LiMnSb [P4/nmm], Sn dopant on a Sb site (Sn_Sb), 1 in 8 by DFT-r2SCAN -> substitution energy 1.5 eV
IrSbS4 [C2/m] by HSE06 + spin-orbit coupling -> undoped conductivity over relaxation time (900 K) 0.00023 ×10¹⁸ per Ω m s
NaInNpCl₆ [P3̄1c] by r²SCAN+rVV10 -> site moments (Np) 2.88 μB
Cs₂IrBrCl₅ [I4mm] by DFT-HSE06 -> calculated band gap 1.3 eV
HfZrO4 [Pc], Al on Hf's site next to Y on Hf's site, an ordered alloy by DFT-HSE06 -> metastable transition level above valence band (-1/-2) 1.29 eV, metastable transition level below conduction band (-1/-2) 4.30 eV
AgAl₃As₂Se₂ [P4̄m2], holes by HSE06 + spin-orbit coupling -> highest power factor over relaxation time (300 K) 12 ×10¹⁰ W/(m K² s), highest power factor over relaxation time (600 K) 31 ×10¹⁰ W/(m K² s), highest power factor over relaxation time (900 K) 46 ×10¹⁰ W/(m K² s)
C₁₂H₁₃NO₃S [P2₁] by r²SCAN+rVV10 -> energy above hull 178 meV/atom, cohesive energy 4.89 eV/atom, density 1.42 g/cm³
MnTi₂GeO₆ [R3] by r²SCAN+U -> Neel temperature 1.3 K, mean field temperature 3.0 K, Curie Weiss temperature -5.7 K
Pd₂Au₂Zn [C2/m] by DFT-r2SCAN -> resistivity times mean free path along worst axis 14.4 ×10⁻¹⁶ Ω m²
Sr₂PtInO₆ [P2₁/c] by DFT-r2SCAN -> shear modulus 57.6 GPa, Young's modulus 154 GPa, Poisson ratio 0.34, density 7.33 g/cm³, hydrostatic bulk modulus 155 GPa, universal anisotropy index 0.19
MgFe₄(PO₄)₄ [P1̄] by r²SCAN+U -> bulk modulus 45 GPa
ScPaTi₂O₈ [I4̄] by DFT-r2SCAN -> volume 11 Å³ per atom